Computed values

According to BSE on r2SCAN, trigonal yttrium oxide carbodiimide (P-3m1, #164) has a carbon K-edge XANES linear dichroic signal of 21.20 Mb and a Bethe-Salpeter exciton binding energy Eb of the first C 1s absorption peak of 3.1 eV.